Computed values

ScGd3O6 (R-3) | r2SCAN | antiferromagnetic ordering temperature: 7.3 K | T_ord (mean field): 14 K | Curie-Weiss temperature θCW: -19 K | energy width of the spin-wave spectrum: 1.1 meV | fastest spin-wave speed: 0.35 km/s | spin-wave velocity along the slowest direction: 0.22 km/s